{"formula": "Mg6Ni3Fe2O12", "sg": "C2", "case": "element: Fe", "xc": "PBEsol+U+V", "average Hubbard interaction ⟨U⟩ by the linear-response (LR) method [eV]": 5.65, "metal–ligand Hubbard ⟨V⟩ (LR) [eV]": 0.86, "d-orbital contribution to the valence band maximum from PBEsol+U+V [%]": 13}